With DFT-r2SCAN, we obtain for Cs2RbF3 (I4/mmm) an entropy of lattice vibrations at 50 K of 51.6 J/(mol K), an entropy of lattice vibrations at 100 K of 119.4 J/(mol K), an entropy of lattice vibrations at 200 K of 210.6 J/(mol K), an entropy of lattice vibrations at 298 K of 267.6 J/(mol K), an entropy of lattice vibrations at 600 K of 370.8 J/(mol K) and an entropy of lattice vibrations at 1000 K of 446.4 J/(mol K).

With r2SCAN, quasi-harmonic to first order, at constant pressure, with the electrons' part, if any, we obtain for Nd3Te4 (I4/mmm) a r2SCAN-calculated heat capacity Cp at 300 K of 175.0 J/(mol K).

Calculations on tetragonal Au9Cu2Ba (I4_1/amd) with DFT-r2SCAN yield a distance to the convex hull of 15 meV atom⁻¹, an E_coh of 3.64 eV per atom, a DOS at the Fermi level of 0.28 per eV per atom, a Sommerfeld constant without mass enhancement of 8.0 mJ/(mol K²), a ρ of 14.91 g/cm3 and a formation energy with SOC of -0.253 eV per atom.

With r2SCAN+rVV10, we obtain for orthorhombic VPtTe5 (Cmcm) a distance to the convex hull of 106 meV atom⁻¹, an E_coh of 3.68 eV per atom, a DOS at the Fermi level of 0.35 per eV per atom, a Sommerfeld constant without mass enhancement of 5.74 mJ/(mol K²), a ρ of 7.82 g/cm3 and a formation energy with SOC of -0.300 eV per atom.

With DFT-r2SCAN, we obtain for Nb2VFe3 (P63/mmc) a distance to the convex hull of 0.0 meV atom⁻¹, an E_coh of 5.34 eV per atom, a DOS at the Fermi level of 0.54 per eV per atom, a Sommerfeld constant without mass enhancement of 7.62 mJ/(mol K²) and a ρ of 8.04 g/cm3.

Calculations on orthorhombic PtCa4 (Cmce) with r2SCAN+rVV10 yield a distance to the convex hull of 36 meV atom⁻¹, an E_coh of 3.45 eV per atom, a DOS at the Fermi level of 0.60 per eV per atom, a Sommerfeld constant without mass enhancement of 7.10 mJ/(mol K²), a ρ of 3.26 g/cm3 and a formation energy with SOC of -0.430 eV per atom.

Calculations on tetragonal NiMg3La4 (P4/mmm) with DFT-r2SCAN yield a distance to the convex hull of 54 meV atom⁻¹, an E_coh of 3.31 eV per atom, a DOS at the Fermi level of 0.77 per eV per atom, a Sommerfeld constant without mass enhancement of 14.56 mJ/(mol K²) and a ρ of 4.93 g/cm3.

Calculations on orthorhombic Sn2Ga2ZnAg7 (Cmmm) with DFT-r2SCAN yield a distance to the convex hull of 101 meV atom⁻¹, an E_coh of 2.73 eV per atom, a DOS at the Fermi level of 0.33 per eV per atom, a Sommerfeld constant without mass enhancement of 9.4 mJ/(mol K²), a ρ of 8.86 g/cm3 and a formation energy with SOC of 0.080 eV per atom.

With PBEsol+DMFT, we obtain for LaPdGa2 (Cmcm) an electronic heat capacity coefficient of 6.036 mJ/(mol K²).

With DFT-r2SCAN, we obtain for monoclinic Cu2Sr2S3 (C2/m) an entropy of lattice vibrations at 50 K of 29.4 J/(mol K), an entropy of lattice vibrations at 100 K of 88.2 J/(mol K), an entropy of lattice vibrations at 200 K of 181.3 J/(mol K), an entropy of lattice vibrations at 298 K of 244.3 J/(mol K), an entropy of lattice vibrations at 600 K of 362.6 J/(mol K) and an entropy of lattice vibrations at 1000 K of 450.8 J/(mol K).

Calculations on orthorhombic TiSc (Pmma) with PBEsol+DMFT yield an electronic heat capacity coefficient of 7.464 mJ/(mol K²).

With DFT-r2SCAN, we obtain for orthorhombic CoIr2Si (Cmcm) a distance to the convex hull of 106 meV atom⁻¹, an E_coh of 6.23 eV per atom, a DOS at the Fermi level of 0.52 per eV per atom, a Sommerfeld constant without mass enhancement of 4.96 mJ/(mol K²), a ρ of 15.07 g/cm3 and a formation energy with SOC of -0.299 eV per atom.

With r2SCAN+rVV10, we obtain for rhombohedral RhY2Te (R3m) a distance to the convex hull of 105 meV atom⁻¹, an E_coh of 5.39 eV per atom, a DOS at the Fermi level of 0.61 per eV per atom, a Sommerfeld constant without mass enhancement of 5.76 mJ/(mol K²), a ρ of 6.46 g/cm3 and a formation energy with SOC of -1.125 eV per atom.

With PBEsol+DMFT, we obtain for a (100)-oriented slab of IrSr2O3 (approximately 7 Å thick, indexed in the ordered unit cell, with Cu on the outermost Ir sites) (remark: doubtful: the result may have an error that comes from the set-up or the analysis) an electronic heat capacity coefficient of 4.170 mJ/(mol K²).

Calculations on monoclinic MoAs2 (C2/m) with DFT-r2SCAN yield a lowest zone-center optical phonon frequency (negative if imaginary) of 141.6 1/cm, a mean linear expansion coefficient α at 300 K of 8.205 ×10⁻⁶ K⁻¹, a mode-averaged Grüneisen parameter at T = 300 K of 1.603, a constant-pressure heat capacity at 300 K of 71.01 J/(mol K) and a 298.15 K entropy of 87.99 J/(mol K).

With DFT-PBEsol, we obtain for orthorhombic Hf2PbSrO6 (Imm2) a lowest zone-center optical phonon frequency (negative if imaginary) of 40.84 1/cm, a mean linear expansion coefficient α at 300 K of 9.544 ×10⁻⁶ K⁻¹, a mode-averaged Grüneisen parameter at T = 300 K of 1.879, a constant-pressure heat capacity at 300 K of 211.2 J/(mol K), a 298.15 K entropy of 270.6 J/(mol K) and an average electronic part of the relative permittivity of 5.390.